| formula | symmetry | system | method | highest power factor over relaxation time (300 K) [×10¹⁰ W/(m K² s)] | highest power factor over relaxation time (600 K) [×10¹⁰ W/(m K² s)] | highest power factor over relaxation time (900 K) [×10¹⁰ W/(m K² s)] |
|---|---|---|---|---|---|---|
| hexagonal trirubidium antimonide | P63/mmc | valence-band holes | HSE06 + spin-orbit coupling | 19 | 19 | 16 |
| Al2 P4 Sr3 | C2/c | electron transport | HSE06 + spin-orbit coupling | 11 | 26 | 38 |